Calculated properties

compound, space group, theory, result
cubic Y₂ZnIn, Fm3̄m, PET-MAD-S 1.6 (machine-learned potential), volume of the conventional unit cell (16 atoms) 394.3 Å³
orthorhombic MgCd₃O₄, Pmmm, MS-B86bl, unit cell volume (8 atoms) 101.5 Å³; volume per atom 12.69 Å³
cubic Cu₃ZrSe₄, P4̄3m, GGA-PBEsol, unit cell volume (Z = 1) 176.8 Å³
ZrTa3C4, Pm-3m, r²SCAN, volume of the conventional unit cell 92.16 Å³; number of atoms in the cell 8; volume per atom 11.52 Å³
Pt3Pd3Ag3InGa2, Cmm2, r²SCAN, unit cell volume (Z = 2) 379.6 Å³
orthorhombic Ti₃₄N₄₁, Amm2, r²SCAN, volume of the conventional unit cell (Z = 2) 1620 Å³; volume per atom 10.80 Å³
rhombohedral HfTiWC₂, R3m, MACE-MPA-0 (machine-learned potential), "conventional cell volume (hexagonal axes, Z = 3) 186.7 Å³"
tetragonal BaCaSb, P4/nmm, GGA-PBEsol, unit cell volume 213.7 Å³; number of atoms in the cell 6; volume per atom 35.61 Å³
tetragonal thallium indium ditelluride, I4/mcm, r2SCAN+rVV10, unit cell volume (16 atoms) 527.5 Å³; volume per atom 32.97 Å³
monoclinic InGa₅N₃PAs₂, Cm, r²SCAN, volume of the conventional unit cell (24 atoms) 411.5 Å³; volume per atom 17.14 Å³
monoclinic Sr₂Mg₂ZnGa₃Si₄, Cm, PET-OMat-S (machine-learned potential), cell volume V 494.3 Å³; number of atoms in the cell 24; volume per atom 20.60 Å³
rhombohedral Na₄LaCe₃S₈, R3̄m, r²SCAN, "volume of the unit cell (hexagonal axes, 48 atoms) 1203 Å³"